formula	space group	functional	remark	result
Ga3InNAs3	No. 38	GFN1-xTB (tight binding)	-	volume of the unit cell 340.9 Å³; number of atoms in the cell 16
potassium tin iodide K2SnI6	No. 14	MACE-MPA-0 (machine-learned potential)	-	volume of the unit cell (18 atoms) 804.6 Å³
CuAu2In4 intermetallic	No. 166	HSE06 hybrid DFT	-	volume of the unit cell (hexagonal axes, Z = 3) 464.1 Å³
hafnium nitride Hf4N	No. 221	r2SCAN meta-GGA	-	volume of the unit cell (5 atoms) 91.03 Å³
Sr(NO3)2	No. 205	SCAN	-	volume of the unit cell 460.1 Å³; number of atoms in the cell 36
zircon-type HfSiO4	-	PET-OMAD-S (machine-learned potential)	-	volume of the unit cell 257.2 Å³; number of atoms in the cell 24
α-SnO	-	PBE+D3(BJ)	-	volume of the unit cell 70.08 Å³; number of atoms in the cell 4; volume per atom 17.52 Å³
CuAl2-type FeGe2	-	HSE06 hybrid DFT	doubtful	volume of the unit cell (Z = 4) 180.2 Å³; volume per atom 15.02 Å³
Mg2SbP3	No. 36	PET-OMat-S+D3(BJ) (machine-learned potential)	-	volume of the unit cell 587.5 Å³; number of formula units Z 4; volume per atom 24.48 Å³
potassium calcium bromide KCaBr3	No. 62	r2SCAN+rVV10	-	volume of the unit cell 648.0 Å³; number of atoms in the cell 20
Fr2ZnF5	P4/mmm	r2SCAN+SOC	-	volume of the unit cell (8 atoms) 181.0 Å³
Na2LiCa6N3Te3	No. 12	HSE06 hybrid DFT	-	volume of the unit cell (Z = 2) 647.2 Å³
Y5Ag2Bi	I4/mcm	r2SCAN meta-GGA	-	volume of the unit cell (Z = 4) 879.4 Å³; volume per atom 27.48 Å³
TaZnAl2	I-4m2	HSE12s	-	volume of the unit cell (8 atoms) 125.3 Å³
molybdenum palladium germanide MoPdGe	No. 189	r2SCAN+SOC	-	volume of the unit cell 136.1 Å³; number of formula units Z 3
MgGe2O5	No. 15	MACE-MPA-0 (machine-learned potential)	-	volume of the unit cell (32 atoms) 372.1 Å³
Ge2SiC	No. 8	r2SCAN meta-GGA	-	volume of the unit cell 259.9 Å³; number of formula units Z 4; volume per atom 16.24 Å³
ordered W0.5Mo2.5Al	No. 115	HSEsol	-	volume of the unit cell 117.5 Å³; number of atoms in the cell 8
silver iron molybdenum oxide AgFe2Mo3O12	No. 2	r2SCAN+U	-	volume of the unit cell 513.7 Å³; number of formula units Z 2; volume per atom 14.27 Å³
Be2SnSiP4	No. 82	r2SCAN meta-GGA	-	volume of the unit cell 291.8 Å³; number of formula units Z 2; volume per atom 18.24 Å³
indium fluoride InF3	No. 164	r2SCAN meta-GGA	-	volume of the unit cell 51.15 Å³; number of atoms in the cell 4; volume per atom 12.79 Å³
ScPt6Bi intermetallic	No. 123	SevenNet-l3i5 (machine-learned potential)	-	volume of the unit cell 137.6 Å³; number of formula units Z 1; volume per atom 17.20 Å³
Ta2NiO4Se2	No. 15	r2SCAN+rVV10	-	volume of the unit cell 556.2 Å³; number of atoms in the cell 36
calcium bismuth fluoride CaBiF6	No. 148	SevenNet-l3i5 (machine-learned potential)	doubtful	volume of the unit cell (hexagonal axes, Z = 3) 528.9 Å³; volume per atom 22.04 Å³